Computed values

Task: estimate the PET-OMat-S (machine-learned potential) result for cubic MnGa (No. 221).
Answer: volume of the conventional unit cell (2 atoms) 26.88 Å³

Q: What does r2SCAN give for Lu2TeO6 (P321)?
A: The volume of the conventional unit cell is 353.2 Å³ and the number of atoms in the cell is 27.

Task: estimate the PBE+D3(BJ) result for hexagonal RbMgCl3 (No. 194).
Answer: unit cell volume 265.9 Å³, number of formula units Z 2 and volume per atom 26.59 Å³

Task: estimate the r2SCAN result for orthorhombic Sn3V3C4Ge2 (No. 25).
Answer: volume of the conventional unit cell (Z = 1) 204.5 Å³

Task: estimate the PBE result for monoclinic ordered CuIn0.5Al0.5O2 (No. 12).
Answer: unit cell volume 198.0 Å³ and number of atoms in the cell 16

Q: What does PBE+D3(BJ) give for monoclinic AgF2 (No. 14)?
A: The unit cell volume is 92.07 Å³ and the number of formula units Z is 2.

Task: estimate the PBEsol result for tetragonal SrPtGa6 (No. 123).
Answer: volume of the conventional unit cell (8 atoms) 153.2 Å³

Task: estimate the PBEsol result for trigonal MnHgSSe (No. 156) (remark: not the ground state).
Answer: unit-cell volume 99.80 Å³ and number of formula units Z 1

Q: What does r2SCAN give for orthorhombic Ba2Au6GaGe (No. 71)?
A: The volume of the conventional unit cell is 502.8 Å³ and the number of atoms in the cell is 20.

Q: What does r2SCAN give for HfTe (P-6m2) (remark: doubtful: two programs disagree under PBEsol)?
A: The volume of the conventional unit cell is 46.71 Å³ and the number of formula units Z is 1.

Task: estimate the PBEsol result for orthorhombic ScWFe (No. 74).
Answer: unit cell volume (12 atoms) 186.8 Å³

Task: estimate the PET-OMat-S+D3(BJ) (machine-learned potential) result for rock-salt CaO.
Answer: cell volume V (Z = 4) 110.1 Å³ and volume per atom 13.77 Å³